DFT results

r²SCAN+D3(BJ) predicts that monoclinic Ga2In2Se3Te3 (P2/m, monoclinic) has an In-site bond length averaged over the 6 nearest neighbours of 2.839 angstrom.